{"formula": "MgCdZn2Se3S", "sg": "Cm, no. 8", "xc": "MACE-MPA-0 (machine-learned potential)", "unit-cell volume [Å³]": 807.2, "number of formula units Z": 4}
{"formula": "Tb3Mg2B4", "sg": "P-3m1", "xc": "r2SCAN+rVV10", "unit-cell volume (9 atoms) [Å³]": 151.0, "volume per atom [Å³]": 16.78}